| Formula | Space group | System | Method | Remark | Result |
|---|---|---|---|---|---|
| GaAl2P3 | Cc | native Al interstitial | r2SCAN with HSE06 band edges | further charges may be stable | number of unpaired electrons (q = +3) 0.00; number of unpaired electrons (q = +2) 1; number of unpaired electrons (q = +1) 0.00 |
| ordered CdS0.5Te0.5 | Pmn21 | 1.5 GPa | r2SCAN | without LO-TO splitting | maximum zone-center phonon frequency (no LO-TO splitting) 278 cm⁻¹ |
| YSbSe3 | R-3 | - | r2SCAN+rVV10 | - | effective mass of electrons in the (001) plane 0.90 m0; electron mass parallel to the c-axis 0.37 m0 |
| Sb59Sn6Se35 glass | - | - | r2SCAN+rVV10 | a learned potential made the glass | harmonic cV at 500 K 0.232 kJ/(kg K); harmonic cV at 600 K 0.232 kJ/(kg K) |
| Np2Co2In | P4/mbm | - | r2SCAN | - | volume-normalised absorption cross-section of a small spherical particle in water over 400–700 nm 14 μm²/μm³; volume-normalised absorption cross-section of a small spherical particle in water over 700–1350 nm 4.5 μm²/μm³ |
| ordered Mg0.75Zn0.25O | P4/mmm | H in an interstitial position, defect formation energy minimized over growth conditions | r2SCAN with HSE06 band edges | further charges may be stable | defect formation energy ΔHD,q (q = +1, EF = EV) -0.15 eV; defect formation energy ΔHD,q (q = -1, EF = EV) 7.38 eV |
| La2TeS2 | P-3m1 | electrons | HSE06+SOC | - | 600 K Seebeck coefficient when doped to 1e+18 carriers per cubic centimeter -571 μV K⁻¹; 600 K Seebeck coefficient when doped to 1e+19 carriers per cubic centimeter -374 μV K⁻¹; 600 K Seebeck coefficient when doped to 1e+20 carriers per cubic centimeter -188 μV K⁻¹; 600 K Seebeck coefficient when doped to 1e+21 carriers per cubic centimeter -74 μV K⁻¹ |
| SmPt4In | F-43m | (110) surface, a half layer of Pt termination above SmPt2In | r2SCAN | - | surface energy γ 1.32 J/m2 |
| TaMnCo | Imma | - | r2SCAN | - | Re εr at 633 nm wavelength 1.3; imaginary part of the dielectric function at 633 nm 34 |
| Ruddlesden–Popper Ba3Sn2O7 | - | native Ba interstitial | HSE06 | further charges may be stable | double donor level (2+/1+) above Ev 3.47 eV; double donor level (2+/1+) below Ec 0.07 eV; donor level (1+/0) above Ev 3.52 eV; donor level (1+/0) below Ec 0.02 eV |
| Zr2InZn | P4/mmm | - | PBEsol | - | density of electronic states g(E) within roughly 0.2 eV on either side of the Fermi level 0.848 states/eV per atom; mean Fermi velocity ⟨vF⟩ 2.928 10⁵ m/s; VRH shear modulus G 46.06 GPa; VRH-averaged elastic modulus E 120.9 GPa; C11 144.2 GPa; C12 88.40 GPa |
| Rb2PtSb2 | Cmcm | - | r2SCAN+rVV10 | - | average volume per atom 34.9 A^3/atom |
| Cd3N2 | C2/m | in the unit cell of Ca3N2 | r2SCAN | without LO-TO splitting | maximum zone-center phonon frequency (no LO-TO splitting) 494 cm⁻¹ |
| 4H-SiC | - | C monovacancy neighboring S substituting for C | r2SCAN | - | triple donor level (3+/2+) above Ev 0.24 eV; double donor level (2+/1+) above Ev 1.06 eV; donor level (1+/0) above Ev 1.30 eV |
| ordered Sn0.5Ge0.5S0.5Te0.5 | Cm | - | BLYP | - | calculated band gap Eg 0.15 eV |
| Mn3Ti3S8 | R-3m | - | r2SCAN | - | formation enthalpy -1.36 eV per atom |